DFT results

Calculations on MgCd2HgSe4 (space group I-42m, no. 121) ((001)-plane biaxial strain: +2.4%, cell clamped out of plane) with HSE06 yield a min. optical phonon freq. at Γ (imag. as negative) of 40.92 cm⁻¹.